Calculated properties

crystal & space group & theory & remark & total spin moment [μB per formula unit] \\
\hline
ZrAsF & P1 & r²SCAN+rVV10 & - & 0.00 \\
Y$_2$Mn$_4$Sn$_3$Si (yttrium manganese tin silicide) & Amm2 & PBEsol & not the ground state & 8.18 \\
Hf$_3$CrN$_4$ (hafnium chromium nitride) & R$\bar{3}$m & PBEsol & another spin order may be lower & 1.84 \\
perovskite InCrO$_3$ & - & PBEsol & not the ground state & 3.0 \\
NiCoFeO$_4$ (nickel cobalt iron oxide) & Imma & HSE06 & - & 3.00 \\
NiCoO$_2$ (nickel cobalt oxide) & R$\bar{3}$m & HSE06 & - & 1.0 \\
RbOsF$_6$ (rubidium osmium fluoride) & R$\bar{3}$ & AM05 & other calculations of this phase find no net moment & 3.00 \\
Zr2SiN4 & Pnma & r²SCAN & - & 0.00 \\
Ca$_3$Mg$_2$Au$_2$P$_4$ (calcium magnesium gold phosphide) & P$\bar{3}$m1 & HSE06 & - & 0.00 \\
HfTiGe4 & Amm2 & r²SCAN & - & 0.00 \\
Ti-Pd-Al compound Ti$_2$PdAl$_8$ & P4/mmm & r²SCAN & - & 0.00 \\
NaMn$_5$Ir$_4$As (sodium manganese iridium arsenide) & P4/nmm & r²SCAN & - & 0.00 \\